NiCo4Pd (space group P2/m) by PBEsol+DMFT => Sommerfeld coefficient 108.42 mJ/(mol K²)
tetragonal SrCuO2 by PBEsol+DMFT => Sommerfeld coefficient 2.832 mJ/(mol K²)
scandium iridium silicide (Sc5Ir4Si10) (space group P4/mbm, tetragonal) by DFT-r2SCAN => E_hull 0.0 meV atom⁻¹, E_coh 5.91 eV/atom, electronic density of states at the Fermi level N(E_F) 0.37 per eV per atom, Sommerfeld constant without mass enhancement 16.5 mJ/(mol K²), calculated density 6.80 g/cm3, formation energy per atom including spin-orbit coupling -0.893 eV/atom
lanthanum cobalt telluride (La3CoTe) (space group Pnma, orthorhombic) by r2SCAN+rVV10 => E_hull 0.0 meV atom⁻¹, E_coh 4.81 eV/atom, electronic density of states at the Fermi level N(E_F) 0.41 per eV per atom, Sommerfeld constant without mass enhancement 4.90 mJ/(mol K²), calculated density 6.85 g/cm3, formation energy per atom including spin-orbit coupling -0.771 eV/atom